- Zn2GeAs4 (Pnma), at 600 K: DFT (r2SCAN) cubic forces at classical thermal displacements percent of harmonic 25, four phonon percent of heat carrying phonons scattering 12, tunnelling percent of conductivity 10
- PbTeO3 (P41), at 300 K: DFT (r2SCAN) cubic forces at classical thermal displacements percent of harmonic 16, four phonon percent of heat carrying phonons scattering 18, tunnelling percent of conductivity 41
- MgB2O4 (Pbcn), calculated at 600 K: DFT (r2SCAN) cubic forces at classical thermal displacements percent of harmonic 18, four phonon percent of heat carrying phonons scattering 19, tunnelling percent of conductivity 20
- MnTi2GeO6 (R3), at 300 K: r²SCAN+U cubic forces at classical thermal displacements percent of harmonic 16, four phonon percent of heat carrying phonons scattering 12, tunnelling percent of conductivity 42